We ran r2SCAN on FrCaPS<sub>4</sub> (space group No. 11) and found that its E<sub>g</sub> (r2SCAN, no SOC) is 3.02 eV. We ran r²SCAN shifted to the HSE06 gap on ScBe<sub>3</sub>As<sub>3</sub> (space group No. 148) and found that its static refractive index n(0) is 3.57, its high-frequency dielectric constant is 12.8, its real part of the complex refractive index at 589 nm is 4.52, its long-wavelength refractive-index anisotropy is 0.394, its Δn(589 nm) is 0.499 and its direct absorption onset at α = 1 μm⁻¹ is 1.22 eV. When CsSnF<sub>2</sub>Br (space group No. 8) (-1.5% strain applied along the [010] axis) is calculated with PBEsol, the min. optical phonon freq. at Γ (imag. as negative) is 46.98 cm⁻¹, the average ε<sub>∞</sub> is 3.305 and the n<sub>∞</sub> (orientational average) is 1.818. We ran Meep, on r²SCAN on Hf<sub>2</sub>ReH (space group No. 71) and found that its wire grid polarizer contrast ratio at 248 nm is 29.6 dB and its transmission of the wire grid at 248 nm is 48 %. We ran r²SCAN+rVV10 with HSE06 band edges on a Hg vacancy (V<sub>Hg</sub>) in cinnabar HgTe (growth conditions most conducive to defect formation) and found that its defect formation energy at the valence band maximum (q = +2) is 0.95 eV, its defect formation energy at the valence band maximum (q = +1) is 1.42 eV, its defect formation energy at the valence band maximum (q = 0) is 0.79 eV and its defect formation energy at the valence band maximum (q = -2) is 1.34 eV. We ran r2SCAN on the (110) face of Ru<sub>2</sub>Ir<sub>3</sub>Zn (space group No. 123) (t<sub>film</sub> = 11.5 Å) and found that its work function φ is 5.18 eV. We ran HSE06 on BeZnSe2 (space group Pmn21) and found that its calculated lowest direct bandgap is 3.400 eV. When the (100) face of V<sub>5</sub>Au (space group No. 65) (t<sub>film</sub> = 8.7 Å) is calculated with PBEsol, the density of states within about 0.2 eV of the Fermi energy is 1.240 states/eV per atom. When Rb<sub>3</sub>Ag<sub>2</sub>SrF<sub>9</sub> (space group No. 12) is calculated with r2SCAN, the principal EFG component V<sub>zz</sub> at the Ag site is 4.19 ×10²¹ V/m², the Ag-site field-gradient asymmetry parameter is 0.07, the principal EFG component V<sub>zz</sub> at the Sr site is -3.98 ×10²¹ V/m², the Sr-site field-gradient asymmetry parameter is 0.31, the magnitude of C<sub>Q</sub>(Sr) is 29.4 MHz and the maximum strontium nuclear quadrupole resonance (NQR) frequency is 4.86 MHz. When the Y self-interstitial (Y<sub>i</sub>) in spinel Y<sub>2</sub>MgS<sub>4</sub> is calculated with r²SCAN with HSE06 band edges (remark: further charges may be stable), the (3+/2+) thermodynamic transition level above the valence band edge is 2.13 eV, the (3+/2+) thermodynamic transition level below the conduction band edge is 0.65 eV, the (2+/1+) thermodynamic transition level above the valence band edge is 2.47 eV and the (2+/1+) thermodynamic transition level below the conduction band edge is 0.31 eV. We ran r2SCAN on PrFe4B4 (space group P42/n) (remark: 4f moments left out) and found that its largest atomic magnetic moment is 1.85 Bohr magnetons, its magnetization is 0.00 T, its absolute spin polarisation at the Fermi level is 0.00 % and its ferromagnetic stabilization energy relative to the lowest competing magnetic order is -119 meV per magnetic atom. When Y<sub>2</sub>ZrS<sub>5</sub> (space group No. 62) is calculated with HSE06, the high-frequency dielectric constant is 7.67, the refraction index is 2.77, the birefringence Δn is 0.058, the normal-incidence reflectivity from ε<sub>∞</sub> is 0.220 and the electronic polarizability is 26.9 Å³ per formula unit. When PtCuZn (space group No. 44) is calculated with r2SCAN, the modulus of elasticity in shear is 49.6 GPa, the Young's modulus E is 136 GPa, the Poisson's ratio (μ) is 0.37, the density is 13.3 g cm⁻³, the bulk modulus is 177 GPa and the universal anisotropic index is 1.7. When CuInTiS<sub>4</sub> (space group No. 74) is calculated with HSE06 + spin-orbit coupling, the intrinsic electron or hole concentration at 300 K is 1.6e+14 cm^-3, the intrinsic electron or hole concentration at 600 K is 1.8e+17 cm^-3 and the intrinsic electron or hole concentration at 900 K is 3e+18 cm^-3. When Lu<sub>2</sub>CdS<sub>4</sub> thiospinel is calculated with r2SCAN, the elastic stiffness C11 is 94.7 GPa, the elastic stiffness C12 is 60.0 GPa and the elastic stiffness C44 is 34.5 GPa. We ran r²SCAN shifted to the HSE06 gap on NdVO4 (space group I41/amd) and found that its static refractive index n(0) is 2.01, its high-frequency dielectric constant is 4.02, its real part of the complex refractive index at 589 nm is 2.06, its long-wavelength refractive-index anisotropy is 0.163, its Δn(589 nm) is 0.177 and its Abbe number (ν<sub>d</sub>) is 29. When Sc<sub>3</sub>ZrAs<sub>4</sub> (space group No. 65) is calculated with r2SCAN, the ΔE<sub>f</sub> is -1.54 eV/atom. When Sc<sub>2</sub>SiSe (space group No. 166) is calculated with r2SCAN, the V/N is 20.6 Å^3/atom. When SrCuTeF (space group No. 129) is calculated with r2SCAN (remark: has imaginary modes), the high-frequency dielectric constant is 6.04, the ionic contribution to the dielectric constant is 6.39, the refraction index is 2.46, the birefringence Δn is 0.443, the normal-incidence reflectivity from ε<sub>∞</sub> is 0.178 and the electronic polarizability is 12.4 Å³ per formula unit. We ran r2SCAN on MgHg2ZnS4 (space group I-42m) and found that its min. optical phonon freq. at Γ (imag. as negative) is 34.35 cm⁻¹. We ran r2SCAN on CoPdSn<sub>4</sub> (space group No. 166) and found that its ε<sub>2</sub>^inter(3 eV) is 22 and its ε<sub>2</sub>^inter(5 eV) is 8.0. We ran PBEsol on HSE06 bands + spin-orbit coupling on AlBN<sub>2</sub> (space group No. 160) (+0.8% strain applied along the [0001] axis) and found that its direction-averaged μ<sub>e</sub> at 300 K is 261.4 cm²/(V s), its longitudinal electron mobility (parallel to stress, 300 K) is 354.4 cm²/(V s), its mean transverse electron mobility (⊥ to the loading axis, 300 K) is 214.9 cm²/(V s), its p-type carrier mobility at 300 K (orientational average) is 40.16 cm²/(V s) and its mean hole mobility transverse to the applied stress at 300 K is 54.68 cm²/(V s). We ran r²SCAN+rVV10 on Sr<sub>2</sub>Au<sub>4</sub>GeSb<sub>3</sub> (space group No. 115) and found that its wavelength of the dip in reflectivity is 420 nm and its dip reflectance is 44 %. When Ca<sub>3</sub>RuO<sub>6</sub> (space group No. 14) is calculated with HSE06, the calculated E<sub>g</sub> is 0.93 eV. We ran r²SCAN+U on RbIn₂UBr₆ (space group R3, No. 146) and found that its magnetization is 0.085 T. We ran r2SCAN on ScHf<sub>3</sub>S<sub>6</sub> (space group No. 12) and found that its Sc 3d projected DOS at the Fermi level (states/eV per Sc atom) is 0.70, its Hf 5d projected DOS at the Fermi level (states/eV per Hf atom) is 1.00 and its S 3p projected DOS at the Fermi level (states/eV per S atom) is 0.11. We ran r2SCAN on WZrSi<sub>2</sub> (space group No. 44) and found that its density is 8.306 g cm⁻³, its avg. NN distance r<sub>NN</sub> is 2.578 angstrom, its a is 3.286 angstrom, its lattice constant b is 7.782 angstrom, its c-axis length is 5.180 angstrom and its average of the 12 shortest interatomic distances from the Zr site is 2.922 angstrom. We ran HSE06 + spin-orbit coupling on conduction electrons in PbPo (space group No. 225) and found that its Seebeck coefficient at 600 K and a carrier concentration of 1e+18 cm⁻³ is 53 uV/K, its Seebeck coefficient at 600 K and a carrier concentration of 1e+19 cm⁻³ is 41 uV/K, its Seebeck coefficient at 600 K and a carrier concentration of 1e+20 cm⁻³ is -63 uV/K and its Seebeck coefficient at 600 K and a carrier concentration of 1e+21 cm⁻³ is -52 uV/K. We ran r2SCAN on ordered Hf<sub>0.5</sub>Zr<sub>0.5</sub>O<sub>2</sub> (space group No. 14) and found that its calculated E<sub>g</sub> is 4.34 eV. When Ta4AlGa (space group I422) is calculated with r2SCAN (remark: doubtful), the e-ph resistivity at 300 K (I ∥ ab) is 67.57 μΩ·cm, the c-axis electron-phonon resistivity at 300 K is 42.49 μΩ·cm, the λ<sub>ep</sub> is 0.698 and the electronic mean free path at T = 300 K is 2.970 nm. When Zn<sub>7</sub>Se<sub>2</sub>S<sub>4</sub>Te (space group No. 8) is calculated with PBEsol, the V/N is 21.2 Å^3/atom. We ran r²SCAN+U on ZnMo<sub>2</sub>O<sub>4</sub> (space group No. 227) (600 K) and found that its 50% thermal conductivity accumulation frequency at 100 nm grain size is 89 cm⁻¹ and its 90% thermal conductivity accumulation frequency at 100 nm grain size is 186 cm⁻¹.